Simulation summary

Ge1 Ir1 Mo1 Si1 (space group #65); hybrid DFT (HSE06); unit cell volume: 220.5 Å³; number of formula units Z: 4
Ca1 Si1 Zn1 (space group #187); DFT (r2SCAN); unit cell volume: 64.22 Å³; number of atoms in the cell: 3; volume per atom: 21.41 Å³